First-principles data

Task: estimate the DFT (PBEsol) result for InGa3N4 (Cm).
Answer: volume of the conventional unit cell 197.9 Å³ and number of formula units Z 2

Task: estimate the optB86b-vdW result for double perovskite Cs2NaFeCl6.
Answer: unit-cell volume 1089 Å³ and number of atoms in the cell 40

Q: What does r2SCAN meta-GGA give for Fe2VAl (Fm-3m)?
A: The unit cell volume is 181.0 Å³ and the number of atoms in the cell is 16.

Q: What does r2SCAN+rVV10 give for RbSi4(SeH)3Se7 (P1)?
A: The cell volume V (Z = 1) is 495.7 Å³.

Task: estimate the PW91 result for In2Ga3As5 (R3m).
Answer: cell volume V (hexagonal axes) 795.3 Å³ and number of atoms in the cell 30

Q: What does DFT-LDA give for Cd4HgS5 (Imm2)?
A: The unit cell volume is 489.5 Å³ and the number of formula units Z is 2.

Task: estimate the DFT (PBE) result for BeTi2O4 (F-43m).
Answer: unit-cell volume 525.8 Å³ and number of formula units Z 8

Q: What does r2SCAN meta-GGA give for VCr4Sb5 (P6_3/mmc)?
A: The unit cell volume (20 atoms) is 418.6 Å³.

Q: What does HISS give for Sc2AgGa2 (P4/mbm)?
A: The unit cell volume (Z = 2) is 190.0 Å³ and the volume per atom is 19.00 Å³.

Task: estimate the MACE-MPA-0 (machine-learned potential) result for W2Pt (I4/mcm).
Answer: unit-cell volume (Z = 4) 192.6 Å³

Q: What does PET-MAD-S 1.6 (machine-learned potential) give for wurtzite SiGe (P6_3mc)?
A: The conventional cell volume is 85.63 Å³ and the number of formula units Z is 2.

Q: What does r2SCAN meta-GGA give for Sc2O2S (P6_3/mmc)?
A: The unit cell volume is 135.6 Å³ and the number of atoms in the cell is 10.